Mo5Cr4 (No. 139)
functional: DFT-r2SCAN
total magnetic moment per atom: 0.0 μ_B/atom

Zr3IrGa5 (No. 189)
functional: DFT-r2SCAN
bulk elastic modulus: 138 GPa

Co4Ti3Al (Im-3m), on the lattice of Co4Ti3Fe
functional: PET-OMat-S (machine-learned potential)
min. optical phonon freq. at Γ (imag. as negative): 156.7 cm^-1

Na4RuH6 (No. 167)
functional: r2SCAN shifted to the HSE06 gap
refractive index n (λ → ∞): 1.84
high-frequency dielectric constant ε_∞: 3.40
refractive index n (λ = 589 nm): 1.90
long-wavelength Δn: 0.013
Δn at 589 nm: 0.015
V-number: 20

BaZn3P3 (No. 223)
functional: DFT-r2SCAN
partial DOS of Ba 5d states at E_F per eV and Ba atom: 0.010
partial DOS of Zn 3d states at E_F per eV and Zn atom: 0.017
partial DOS of P 3p states at E_F per eV and P atom: 0.29

CH2N6O2 (P-1)
functional: r2SCAN+rVV10 shifted to the HSE06 gap
energy at which direct absorption first reaches 1 per micrometre: 4.71 eV
computed onset energy in excess of the band gap E_g: 0.06 eV
energy at which direct absorption first reaches 10 per micrometre: 4.93 eV
direct absorption coefficient at 589 nm: 0.00 per μm
ideal solar cell efficiency η (thickness L = 0.5 μm, direct absorption): 0.0 %

Hf6NbRh5 (Immm)
functional: DFT-r2SCAN
N(E_F) including spin-orbit coupling: 0.65 per eV per atom
cohesive energy E_c including the spin-orbit interaction: 6.50 eV/atom

Ga2AsP(100) [zincblende (110)]/Ca3SiO(100)
functional: r2SCAN+rVV10
separation work: 1.41 J/m²
shortest interatomic distance across the interface: 2.25 Å
dipole potential step across the interface: 2.78 eV

PdTl2F6 (No. 225), -2.25% [110] uniaxial strain, lateral dimensions fixed
functional: DFT-HSE06
computed E_g^dir: 2.937 eV

Cd2HfAlPd4 (No. 129), (2,2) superlattice
functional: DFT-PBEsol
atomic volume: 16 Å3/atom

NbCo2Pt (No. 123)
functional: r2SCAN+rVV10
electronic DOS in a window of about ±0.4 eV centered on the Fermi energy: 0.442 states/eV per atom
spin polarization near E_F: -19.64 %
maximum atom-resolved spin moment: 0.790 μ_B

Ca2BiI (No. 123)
functional: WC
electronic DOS in a window of about ±0.2 eV centered on the Fermi energy: 0.088 states/eV per atom
polycrystalline shear modulus in the Voigt-Reuss-Hill approximation: 18.11 GPa
VRH Young's modulus: 46.16 GPa
C11: 50.87 GPa
C12: 34.15 GPa
C13: 8.65 GPa

beta-Ga2O3 (C2/m), Cl on O's site next to Sn on Ga's site
functional: DFT-r2SCAN
remark: at or just beyond a band edge in HSE06
(2+/0) thermodynamic transition level above the valence band edge: 3.32 eV

TiNb2Ni2Ru (I4/mmm)
functional: BEEF-vdW
atomic volume: 15 Å3/atom

Ti2NbP (No. 62)
functional: DFT-r2SCAN
electric field gradient V_zz at Ti: -0.57 ×10²¹ V/m²
titanium electric field gradient (EFG) asymmetry parameter: 0.85
Ti quadrupolar coupling magnitude: 3.40 MHz
frequency of the uppermost Ti NQR line: 0.671 MHz
electric field gradient V_zz at Nb: -2.64 ×10²¹ V/m²
niobium electric field gradient (EFG) asymmetry parameter: 0.27

Ca2Ir3AlSi4 (P-4m2)
functional: DFT-r2SCAN
computed band gap with SOC: 0.00 eV